## SrCa3Au (Pm-3m)
r2SCAN results
electric field gradient (EFG) Vzz at strontium nuclei: 0.00 ×10²¹ V/m²
electric field gradient (EFG) Vzz at gold nuclei: 0.00 ×10²¹ V/m²

## MnGeOTe (P21/m)
r2SCAN results
electric field gradient (EFG) Vzz at tellurium nuclei: 5.17 ×10²¹ V/m²
η of the EFG at Te: 0.00

## AcP3N6 (Ibam)
r2SCAN results
electric field gradient (EFG) Vzz at actinium nuclei: -31.3 ×10²¹ V/m²
η of the EFG at Ac: 0.86

## NbZrBi3O9 (P21)
r2SCAN results
electric field gradient (EFG) Vzz at zirconium nuclei: 5.72 ×10²¹ V/m²
η of the EFG at Zr: 0.63
Zr NQCC (absolute value): 24.4 MHz
highest ν_NQR(Zr): 6.85 MHz
electric field gradient (EFG) Vzz at niobium nuclei: 7.03 ×10²¹ V/m²
η of the EFG at Nb: 0.33

## Sr6YAlB6O18 (R-3)
r2SCAN results
electric field gradient (EFG) Vzz at strontium nuclei: -6.08 ×10²¹ V/m²
η of the EFG at Sr: 0.49
Sr NQCC (absolute value): 44.8 MHz
highest ν_NQR(Sr): 7.32 MHz
electric field gradient (EFG) Vzz at yttrium nuclei: -3.83 ×10²¹ V/m²
η of the EFG at Y: 0.00

## C5H12F5N2P (Cc)
r²SCAN+rVV10 results
electric field gradient (EFG) Vzz at phosphorus nuclei: -3.67 ×10²¹ V/m²
η of the EFG at P: 0.21

## CsTl2MoCl6 (P21/c)
r²SCAN+U+rVV10 results
electric field gradient (EFG) Vzz at molybdenum nuclei: -0.79 ×10²¹ V/m²
η of the EFG at Mo: 0.89
Mo NQCC (absolute value): 0.420 MHz
highest ν_NQR(Mo): 0.113 MHz

## ordered AgIn0.25Ga0.75 (Imm2)
r2SCAN results
electric field gradient (EFG) Vzz at indium nuclei: -5.31 ×10²¹ V/m²
η of the EFG at In: 0.48
In NQCC (absolute value): 99.1 MHz
highest ν_NQR(In): 16.2 MHz

## InPd4La2Ge3 (P-4m2)
r2SCAN results
electric field gradient (EFG) Vzz at lanthanum nuclei: 4.79 ×10²¹ V/m²
η of the EFG at La: 0.69
La NQCC (absolute value): 23.9 MHz
highest ν_NQR(La): 4.85 MHz
electric field gradient (EFG) Vzz at indium nuclei: -10.9 ×10²¹ V/m²
η of the EFG at In: 0.00

## SrHgCl6 (P-1)
r²SCAN+rVV10 results
electric field gradient (EFG) Vzz at strontium nuclei: 10.7 ×10²¹ V/m²
η of the EFG at Sr: 0.18
Sr NQCC (absolute value): 78.8 MHz
highest ν_NQR(Sr): 13.1 MHz

## NbPt9In2 (P4/mmm)
r2SCAN results
electric field gradient (EFG) Vzz at niobium nuclei: 0.27 ×10²¹ V/m²
η of the EFG at Nb: 0.00
Nb NQCC (absolute value): 2.08 MHz
highest ν_NQR(Nb): 0.347 MHz
electric field gradient (EFG) Vzz at indium nuclei: 1.35 ×10²¹ V/m²
η of the EFG at In: 0.00

## Sm3NaGeS7 (P63)
r2SCAN results
electric field gradient (EFG) Vzz at sodium nuclei: 0.39 ×10²¹ V/m²
η of the EFG at Na: 0.00
Na NQCC (absolute value): 0.984 MHz
highest ν_NQR(Na): 0.492 MHz
electric field gradient (EFG) Vzz at germanium nuclei: -2.39 ×10²¹ V/m²
η of the EFG at Ge: 0.00

## Y4Rh7Ge6 (Im-3m)
r2SCAN results
electric field gradient (EFG) Vzz at yttrium nuclei: 12.3 ×10²¹ V/m²
η of the EFG at Y: 0.00
electric field gradient (EFG) Vzz at germanium nuclei: 3.92 ×10²¹ V/m²
η of the EFG at Ge: 0.00
Ge NQCC (absolute value): 18.6 MHz
highest ν_NQR(Ge): 3.10 MHz

## CuSn2 (Pnma)
r2SCAN results
electric field gradient (EFG) Vzz at copper nuclei: -1.92 ×10²¹ V/m²
η of the EFG at Cu: 0.41
Cu NQCC (absolute value): 10.2 MHz
highest ν_NQR(Cu): 5.26 MHz

## Ba2InAsTe5 (Cmc21)
r²SCAN+rVV10 results
electric field gradient (EFG) Vzz at indium nuclei: 4.86 ×10²¹ V/m²
η of the EFG at In: 0.50
In NQCC (absolute value): 90.7 MHz
highest ν_NQR(In): 14.8 MHz
electric field gradient (EFG) Vzz at arsenic nuclei: -8.89 ×10²¹ V/m²
η of the EFG at As: 0.48

## ZrAu4Al3 (R-3m)
r2SCAN results
electric field gradient (EFG) Vzz at zirconium nuclei: 0.03 ×10²¹ V/m²

## Ti2Sr2BaO7 (I4/mmm)
r2SCAN results
electric field gradient (EFG) Vzz at barium nuclei: 3.94 ×10²¹ V/m²
η of the EFG at Ba: 0.00
Ba NQCC (absolute value): 22.5 MHz
highest ν_NQR(Ba): 11.3 MHz
electric field gradient (EFG) Vzz at strontium nuclei: -4.97 ×10²¹ V/m²
η of the EFG at Sr: 0.00

## BiLaTe (Pnma)
r²SCAN+rVV10 results
electric field gradient (EFG) Vzz at lanthanum nuclei: 3.07 ×10²¹ V/m²
η of the EFG at La: 0.87
La NQCC (absolute value): 15.3 MHz
highest ν_NQR(La): 3.01 MHz
electric field gradient (EFG) Vzz at bismuth nuclei: -92.8 ×10²¹ V/m²
η of the EFG at Bi: 0.08

## Pu2CeRb2S6 (C2/m)
r²SCAN+rVV10 results
electric field gradient (EFG) Vzz at rubidium nuclei: -5.02 ×10²¹ V/m²
η of the EFG at Rb: 0.00
Rb NQCC (absolute value): 16.2 MHz
highest ν_NQR(Rb): 8.11 MHz

## Be3RaO4 (P-62c)
r2SCAN results
electric field gradient (EFG) Vzz at radium nuclei: -22.0 ×10²¹ V/m²
η of the EFG at Ra: 0.00

## GdTlSiSe4 (P21)
r²SCAN+rVV10 results
electric field gradient (EFG) Vzz at thallium nuclei: 7.19 ×10²¹ V/m²
η of the EFG at Tl: 0.61
electric field gradient (EFG) Vzz at gadolinium nuclei: -6.91 ×10²¹ V/m²
η of the EFG at Gd: 0.78
Gd NQCC (absolute value): 212 MHz
highest ν_NQR(Gd): 116 MHz

## double perovskite Mn2YBaO6 (C2/m)
r²SCAN+U results
electric field gradient (EFG) Vzz at barium nuclei: -7.15 ×10²¹ V/m²
η of the EFG at Ba: 0.07
Ba NQCC (absolute value): 40.8 MHz
highest ν_NQR(Ba): 20.4 MHz
electric field gradient (EFG) Vzz at yttrium nuclei: -2.09 ×10²¹ V/m²
η of the EFG at Y: 0.36

## CsAtF2 (R-3m)
r2SCAN results
electric field gradient (EFG) Vzz at cesium nuclei: 11.0 ×10²¹ V/m²
η of the EFG at Cs: 0.00
Cs NQCC (absolute value): 0.913 MHz
highest ν_NQR(Cs): 0.196 MHz
electric field gradient (EFG) Vzz at astatine nuclei: 455 ×10²¹ V/m²
η of the EFG at At: 0.00

## Zn2Pd2Y (I4/mmm)
r2SCAN results
electric field gradient (EFG) Vzz at yttrium nuclei: 8.19 ×10²¹ V/m²
η of the EFG at Y: 0.00
electric field gradient (EFG) Vzz at palladium nuclei: -7.99 ×10²¹ V/m²
η of the EFG at Pd: 0.00
Pd NQCC (absolute value): 127 MHz
highest ν_NQR(Pd): 38.2 MHz